DFT results

Task: estimate the mBEEF result for F substituting for C (6-fold site) in Al6C3N2 (R-3m) (1 in 12) (remark: doubtful: it includes the strain energy of another functional's geometry).
Answer: substitution energy 0.0 eV

Task: estimate the HSE06 hybrid DFT result for Co substituting for Fe in Fe2TiO5 (C2/c) (1 in 8).
Answer: substitution energy 1.3 eV

Q: What does r2SCAN+SOC give for S_N in Ti₃InN (#65) (substituted fraction x = 1/6) (remark: doubtful: it includes the strain energy of another functional's geometry)?
A: The substitution energy is 1.8 eV.

Task: estimate the DFT (PBEsol) result for C_B in La₃Pt₉ZnB₂ (#164) (substituted fraction x = 1/4).
Answer: substitution energy 2.0 eV